DFT results

rhombohedral FeRh₄Si₂ in R3̄m | OFR2 | formation enthalpy: -0.59 eV per atom
tetragonal PbTe₃ in P4/nmm | r²SCAN+rVV10 | formation enthalpy: -0.15 eV per atom
Na2Sn2S3 in P-1, no spin | r²SCAN+rVV10 | formation enthalpy: -0.84 eV per atom
wurtzite zinc monoxide | HSEsol | formation enthalpy: -1.60 eV per atom; vs experimental value: formation enthalpy -83.17 kcal/mol (powder, 298 K, inactive, BET 0.5 m2/g)
tetragonal Li₃Al₃Sb₂Te₂Br₂ in P4̄m2 | r²SCAN+rVV10 | formation enthalpy: -0.92 eV per atom
InBr in Cmcm | RPBE (remark: it relaxed far from the starting structure) | formation enthalpy: -0.72 eV per atom; vs experimental value: formation enthalpy -175 kJ/mol, or -0.907 eV/atom (TlI type)
ZrPd3In2 in P4/mmm | r2SCAN | formation enthalpy: -0.62 eV per atom
hexagonal Co₆HfGe₄ in P6̄m2 | AM05 (remark: doubtful: it includes the strain energy of another functional's geometry) | formation enthalpy: -0.39 eV per atom
ZnAs in Pbca | HSEsol | formation enthalpy: -0.21 eV per atom
Ni3O2(BO3) in P2/m | r²SCAN+U | formation enthalpy: -1.61 eV per atom
Ru2Co3Ni5 in P3m1 | r2SCAN (remark: doubtful: it includes the strain energy of another functional's geometry) | formation enthalpy: 0.12 eV per atom
tetragonal CoMnAlO₄ in P4₁22 | r²SCAN+U | formation enthalpy: -2.27 eV per atom